Calculated properties

Compound	Space group	Theory	Remark	Magnetic moment per formula unit [μB]
Ni₂Pt₂Co₂FeMn	P4/mmm	r²SCAN	another spin order may be lower	12.35